Calculated properties

Task: estimate the DFT-r2SCAN result for Zn3Ni (P63/mmc).
Answer: ρλ figure of merit along the worst transport axis 8.91 ×10⁻¹⁶ Ω m²

Q: What does r²SCAN with HSE06 band edges give for Cl on O's site in TbTaO4 (C2/c) (site 8f at 0.16 0.29 0.66) (remark: further charges may be stable)?
A: The zero-phonon line for hole capture in charge state 0 is 4.25 eV, the E_rel (h⁺ capture at q = 0) is 1.02 eV, the ⟨ħω⟩ (h⁺ capture, initial q = 0) is 65 meV, the Huang–Rhys factor (lower bound) for hole capture in the 0 charge state is 15.6, the classical hole capture barrier (q = 0) is 2.55 eV and the vertical emission energy for radiative hole capture by the 0 state is 3.23 eV.

Task: estimate the DFT-r2SCAN result for RbNbO8P2 (P21/c).
Answer: static k value 7.7

Task: estimate the DFT-HSE06 result for Al2Ga2N3As (Cmm2) (remark: without LO-TO splitting).
Answer: highest Γ-point phonon frequency 589 cm⁻¹

Q: What does PET-OMat-S (machine-learned potential) give for MgSn5Te6 (C2/m)?
A: The lowest optical phonon frequency at Γ (imaginary shown as negative) is 18.65 cm⁻¹.

Q: What does HSE06 + SOC give for electrons in calcium selenate (CaSeO4) (I41/a)?
A: The thermopower at 300 K for a doping level of 1e+18 cm⁻³ is -410 μV/K, the thermopower at 300 K for a doping level of 1e+19 cm⁻³ is -219 μV/K and the thermopower at 300 K for a doping level of 1e+20 cm⁻³ is -72 μV/K.

Task: estimate the DFT-r2SCAN result for IrCsO4 (I41/a).
Answer: Cs 5p orbital occupancy per atom 5.9, occupied Cs 5p band center relative to the valence band maximum -7.18 eV, Ir 5d orbital occupancy per atom 5.8, occupied Ir 5d band center relative to the valence band maximum -6.66 eV, O 2p orbital occupancy per atom 4.7 and occupied O 2p band center relative to the valence band maximum -3.88 eV

Q: What does DFT-r2SCAN give for SrBaSe2O6 (R-3) (+1% uniaxial strain along [1-100])?
A: The lowest optical phonon frequency at Γ (imaginary shown as negative) is 73.17 cm⁻¹, the mean clamped-ion dielectric constant is 3.020 and the mean long-wavelength refractive index is 1.738.

Task: estimate the r²SCAN shifted to the HSE06 gap result for poitevinite (CuSO4·H2O).
Answer: long-wavelength index of refraction 1.67, high-frequency dielectric constant 2.78, 589 nm refractive index 1.69, birefringence Δn at long wavelengths 0.080, birefringence Δn at 589 nm 0.091 and Abbe's number 38

Q: What does DFT (LDA) give for inverse spinel magnesium ferrite (Imma) (remark: in the model cell's axes, which needn't be the real crystal's)?
A: The C11 is 240 GPa, the C12 is 115 GPa, the C13 is 117 GPa, the C33 is 272 GPa, the C44 is 91.4 GPa and the C66 is 51.2 GPa.

Task: estimate the r²SCAN+rVV10 shifted to the HSE06 gap result for AgK2I3 (Pnma).
Answer: long-wavelength index of refraction 1.90, high-frequency dielectric constant 3.61, 589 nm refractive index 1.96, birefringence Δn at long wavelengths 0.007, birefringence Δn at 589 nm 0.011 and Abbe's number 21

Task: estimate the r²SCAN+rVV10 result for InGa3Hf6N6Cl6 (P-3).
Answer: formation enthalpy -1.73 eV per atom

Q: What does DFT-PBEsol give for Mo2Nb3 (Fmmm)?
A: The electronic density of states near the Fermi level (within about 0.4 eV) is 0.824 states/eV per atom.

Task: estimate the HISS result for YZnSi (I41md) (remark: without LO-TO splitting).
Answer: highest Γ-point phonon frequency 373 cm⁻¹

Task: estimate the r²SCAN+rVV10 result for the Im-3m Ta (110)/R-3 ZnSnF6 (01-12) interface.
Answer: shortest interatomic distance across the interface 2.05 angstrom and potential step due to the interface dipole -0.81 eV

Task: estimate the DFT-HSE06 result for Co4WTa (10-10) (P63mc) (8.1 Å film) (remark: doubtful: it includes the strain energy of another functional's geometry).
Answer: surface energy γ 3.08 J/m²

Q: What does DFT-r2SCAN give for La2Cu3Ga (Pmm2)?
A: The interband part of Im ε(ω) at a photon energy of 3 eV is 8.7 and the interband part of Im ε(ω) at a photon energy of 5 eV is 6.6.

Q: What does DFT-r2SCAN give for CuPdMgY (F-43m)?
A: The CIELAB lightness L* is 81, the a* value is 6, the b* is 32 and the C* value in CIELAB color space is 33.

Task: estimate the r²SCAN with HSE06 band edges result for a Mg(Y) center in YRbO2 (R-3m).
Answer: (−1/0) thermodynamic transition level above the valence band edge 1.25 eV and (−1/0) thermodynamic transition level below the conduction band edge 3.91 eV

Q: What does DFT-r2SCAN give for GaV2Ta (P4/mmm)?
A: The EFG Vzz (Ta) is 14.1 ×10²¹ V/m², the electric field gradient asymmetry η at the tantalum nucleus is 0.00, the modulus of the tantalum nuclear quadrupole coupling e²Qq/h is 1079 MHz, the highest nuclear quadrupole resonance frequency of tantalum is 231 MHz, the EFG Vzz (V) is -2.98 ×10²¹ V/m² and the electric field gradient asymmetry η at the vanadium nucleus is 0.00.

Q: What does DFT-HSE06 give for a Ta(Si) center in 4H-silicon carbide (site 2a at 0 0 0) (remark: further charges may be stable)?
A: The emission bandwidth at 300 K for hole capture by a center of charge 0 is 0.44 eV.

Q: What does r²SCAN+rVV10 and r²SCAN give for Sn4SeS3 (Pm)?
A: The maximum thickness-shear electromechanical coupling coefficient k² is 1.8 %, the largest thin-film piezoelectric coefficient e31,f is 0.31 C/m2 and the maximum thin-film energy harvesting figure of merit is 0.42 GPa.

Task: estimate the DFT-r2SCAN result for YbBeH4 (C2/c).
Answer: unscreened plasma frequency 0.68 eV, rms electron group velocity at EF 1.40 ×10⁵ m/s, λ × ρ0 188 ×10⁻¹⁶ Ω m², smallest intraband plasma frequency 0.57 eV, ħω_p (max) 0.86 eV and resistivity × MFP along the best axis 136 ×10⁻¹⁶ Ω m²

Q: What does r²SCAN+rVV10 give for (Al2O3)0.426(SiO2)0.45(Na2O)0.124 glass (remark: a learned potential made the glass)?
A: The vibrational specific heat (harmonic, T = 100 K) is 0.279 J/(g K), the vibrational specific heat (harmonic, T = 150 K) is 0.446 J/(g K), the vibrational specific heat (harmonic, T = 200 K) is 0.586 J/(g K), the vibrational specific heat (harmonic, T = 250 K) is 0.700 J/(g K), the vibrational specific heat (harmonic, T = 300 K) is 0.793 J/(g K) and the vibrational specific heat (harmonic, T = 400 K) is 0.925 J/(g K).

Q: What does r²SCAN+rVV10 give for C11H14BrKN4O2Pt (C2/m)?
A: The me* is 3.80 m0.

Task: estimate the DFT-r2SCAN result for Rh2FeZr5 (Pbam).
Answer: density of states at the Fermi level 0.68 per eV per atom

Q: What does DFT-r2SCAN give for Al3CoO6 (R3)?
A: The magnetic moment is 0.00 μB per atom.

Q: What does r²SCAN+U give for CsGdNiO3 (Cmcm)?
A: The magnetic moment is 0.00 μB per atom.

Task: estimate the optB86b-vdW+SOC result for a (100) film of manganese aluminum (MnAl) (about 8 Å thick (on the ordered crystal's own axes), with Ga for the outermost Al).
Answer: E_vac − EF 4.79 eV

Task: estimate the DFT-r2SCAN result for Fe6SrGe6 (P6/mmm).
Answer: Fe 3d orbital occupancy per atom 6.8, Fe 3d-band center vs. EF (occupied states) -2.82 eV, Ge 4s orbital occupancy per atom 1.5, Ge 4s-band center vs. EF (occupied states) -9.04 eV, Ge 4p orbital occupancy per atom 3.0 and Ge 4p-band center vs. EF (occupied states) -3.70 eV

Task: estimate the r²SCAN+rVV10 result for GaIn3P4 (I-42m).
Answer: formation enthalpy -0.38 eV per atom

Task: estimate the rev-vdW-DF2 result for In3Gd (Pm-3m) (remark: in its own antiferromagnetic order).
Answer: magnetic moment 0.00 μB per atom